Computed values

orthorhombic CaTi5O11 (Pnma, #62); r2SCAN; Cv (T = 50 K) 31 J/(mol K); Cv (T = 100 K) 114 J/(mol K); Cv (T = 200 K) 246 J/(mol K); Cv (T = 298 K) 316 J/(mol K); Cv (T = 600 K) 389 J/(mol K); Cv (T = 1000 K) 411 J/(mol K)
orthorhombic Na2CdCl4 (Pbam, #55); r2SCAN; Cv (T = 50 K) 63.7 J/(mol K); Cv (T = 100 K) 124.6 J/(mol K); Cv (T = 200 K) 158.9 J/(mol K); Cv (T = 298 K) 167.3 J/(mol K); Cv (T = 600 K) 172.9 J/(mol K); Cv (T = 1000 K) 173.6 J/(mol K)
monoclinic Li5ReO6 (C2/m, #12); r2SCAN; Cv (T = 50 K) 17 J/(mol K); Cv (T = 100 K) 65 J/(mol K); Cv (T = 200 K) 164 J/(mol K); Cv (T = 298 K) 220 J/(mol K); Cv (T = 600 K) 275 J/(mol K); Cv (T = 1000 K) 290 J/(mol K)
Mn2Te3O8 (C2/c); r2SCAN+U; Cv (T = 50 K) 57 J/(mol K); Cv (T = 100 K) 126 J/(mol K); Cv (T = 200 K) 212 J/(mol K); Cv (T = 298 K) 256 J/(mol K); Cv (T = 600 K) 303 J/(mol K); Cv (T = 1000 K) 316 J/(mol K)
monoclinic SnIrSe (P2_1/c, #14); r2SCAN; Cv (T = 50 K) 20.4 J/(mol K); Cv (T = 100 K) 48.3 J/(mol K); Cv (T = 200 K) 66.3 J/(mol K); Cv (T = 298 K) 70.8 J/(mol K); Cv (T = 600 K) 73.8 J/(mol K); Cv (T = 1000 K) 74.4 J/(mol K)
monoclinic NdSBr (P2_1/c, #14); r2SCAN+rVV10; Cv (T = 50 K) 28.8 J/(mol K); Cv (T = 100 K) 51.3 J/(mol K); Cv (T = 200 K) 66.6 J/(mol K); Cv (T = 298 K) 70.8 J/(mol K); Cv (T = 600 K) 73.8 J/(mol K); Cv (T = 1000 K) 74.4 J/(mol K)
rhombohedral Zn2FeCr3O8 (R-3m, #166); r2SCAN+U; Cv (T = 50 K) 22 J/(mol K); Cv (T = 100 K) 81 J/(mol K); Cv (T = 200 K) 193 J/(mol K); Cv (T = 298 K) 258 J/(mol K); Cv (T = 600 K) 322 J/(mol K); Cv (T = 1000 K) 339 J/(mol K)
1T-chromium diselenide (CrSe2); r2SCAN+rVV10; Cv (T = 50 K) 23.7 J/(mol K); Cv (T = 100 K) 49.2 J/(mol K); Cv (T = 200 K) 66.3 J/(mol K); Cv (T = 298 K) 70.8 J/(mol K); Cv (T = 600 K) 73.8 J/(mol K); Cv (T = 1000 K) 74.4 J/(mol K)
rhombohedral YBiTe3 (R3m, #160); r2SCAN+rVV10; Cv (T = 50 K) 69.0 J/(mol K); Cv (T = 100 K) 104.0 J/(mol K); Cv (T = 200 K) 119.0 J/(mol K); Cv (T = 298 K) 122.0 J/(mol K); Cv (T = 600 K) 124.0 J/(mol K); Cv (T = 1000 K) 124.5 J/(mol K)
cubic TiFeIrAl (F-43m, #216); r2SCAN; Cv (T = 50 K) 11.2 J/(mol K); Cv (T = 100 K) 40.8 J/(mol K); Cv (T = 200 K) 75.6 J/(mol K); Cv (T = 298 K) 87.6 J/(mol K); Cv (T = 600 K) 96.4 J/(mol K); Cv (T = 1000 K) 98.4 J/(mol K)
orthorhombic Ho(SeO3)Cl (Pnma, #62); r2SCAN; Cv (T = 50 K) 34.8 J/(mol K); Cv (T = 100 K) 69.0 J/(mol K); Cv (T = 200 K) 103.2 J/(mol K); Cv (T = 298 K) 120.6 J/(mol K); Cv (T = 600 K) 139.8 J/(mol K); Cv (T = 1000 K) 145.8 J/(mol K)
K6Na3AlSb4 (P63/mmc); r2SCAN+rVV10; Cv (T = 50 K) 174 J/(mol K); Cv (T = 100 K) 277 J/(mol K); Cv (T = 200 K) 326 J/(mol K); Cv (T = 298 K) 339 J/(mol K); Cv (T = 600 K) 346 J/(mol K); Cv (T = 1000 K) 349 J/(mol K)
tetragonal Mg2RuO4 (P4_122, #91); r2SCAN; Cv (T = 50 K) 8.4 J/(mol K); Cv (T = 100 K) 36.4 J/(mol K); Cv (T = 200 K) 95.2 J/(mol K); Cv (T = 298 K) 128.1 J/(mol K); Cv (T = 600 K) 160.3 J/(mol K); Cv (T = 1000 K) 169.4 J/(mol K)
triclinic LiC5H3O4N2·H2O (P1, #1); r2SCAN+rVV10; Cv (T = 50 K) 36 J/(mol K); Cv (T = 100 K) 81 J/(mol K); Cv (T = 200 K) 146 J/(mol K); Cv (T = 298 K) 200 J/(mol K); Cv (T = 600 K) 304 J/(mol K); Cv (T = 1000 K) 367 J/(mol K)
rock-salt LaSb (Fm-3m); r2SCAN+rVV10; Cv (T = 50 K) 25.2 J/(mol K); Cv (T = 100 K) 41.2 J/(mol K); Cv (T = 200 K) 47.4 J/(mol K); Cv (T = 298 K) 48.8 J/(mol K); Cv (T = 600 K) 49.6 J/(mol K); Cv (T = 1000 K) 49.8 J/(mol K)
triclinic Sc4Ti3O12 (P1, #1); r2SCAN; Cv (T = 50 K) 30 J/(mol K); Cv (T = 100 K) 114 J/(mol K); Cv (T = 200 K) 268 J/(mol K); Cv (T = 298 K) 352 J/(mol K); Cv (T = 600 K) 437 J/(mol K); Cv (T = 1000 K) 460 J/(mol K)
Pd3P2S8 (P-3m1); r2SCAN+rVV10; Cv (T = 50 K) 70 J/(mol K); Cv (T = 100 K) 147 J/(mol K); Cv (T = 200 K) 238 J/(mol K); Cv (T = 298 K) 277 J/(mol K); Cv (T = 600 K) 311 J/(mol K); Cv (T = 1000 K) 318 J/(mol K)
triclinic BaY2Si2O7F2 (P-1, #2); r2SCAN; Cv (T = 50 K) 41 J/(mol K); Cv (T = 100 K) 111 J/(mol K); Cv (T = 200 K) 204 J/(mol K); Cv (T = 298 K) 255 J/(mol K); Cv (T = 600 K) 315 J/(mol K); Cv (T = 1000 K) 336 J/(mol K)
HfZr3S8 (R-3m); r2SCAN+rVV10; Cv (T = 50 K) 61 J/(mol K); Cv (T = 100 K) 146 J/(mol K); Cv (T = 200 K) 240 J/(mol K); Cv (T = 298 K) 270 J/(mol K); Cv (T = 600 K) 292 J/(mol K); Cv (T = 1000 K) 296 J/(mol K)
triclinic BaCoRhO6 (P1, #1); r2SCAN+U; Cv (T = 50 K) 32.4 J/(mol K); Cv (T = 100 K) 70.2 J/(mol K); Cv (T = 200 K) 132.3 J/(mol K); Cv (T = 298 K) 169.2 J/(mol K); Cv (T = 600 K) 207.0 J/(mol K); Cv (T = 1000 K) 217.8 J/(mol K)
tetragonal CaZnAsF (P4/nmm, #129); r2SCAN; Cv (T = 50 K) 24.4 J/(mol K); Cv (T = 100 K) 58.8 J/(mol K); Cv (T = 200 K) 85.6 J/(mol K); Cv (T = 298 K) 92.8 J/(mol K); Cv (T = 600 K) 98.0 J/(mol K); Cv (T = 1000 K) 99.2 J/(mol K)
anti-Th3P4-type La4Sb3; r2SCAN+rVV10; Cv (T = 50 K) 96.6 J/(mol K); Cv (T = 100 K) 147.0 J/(mol K); Cv (T = 200 K) 167.3 J/(mol K); Cv (T = 298 K) 170.8 J/(mol K); Cv (T = 600 K) 173.6 J/(mol K); Cv (T = 1000 K) 174.3 J/(mol K)
orthorhombic SrCaCoF7 (Pnma, #62); r2SCAN+U; Cv (T = 50 K) 45 J/(mol K); Cv (T = 100 K) 111 J/(mol K); Cv (T = 200 K) 186 J/(mol K); Cv (T = 298 K) 215 J/(mol K); Cv (T = 600 K) 240 J/(mol K); Cv (T = 1000 K) 246 J/(mol K)
CuPt-ordered In2AsP (R3m); r2SCAN+rVV10; Cv (T = 50 K) 32.8 J/(mol K); Cv (T = 100 K) 60.4 J/(mol K); Cv (T = 200 K) 85.2 J/(mol K); Cv (T = 298 K) 92.4 J/(mol K); Cv (T = 600 K) 98.0 J/(mol K); Cv (T = 1000 K) 99.2 J/(mol K)